rock-salt BaO was studied in PBEsol, where its volume of the unit cell (Z = 4) equals 167.5 Å³.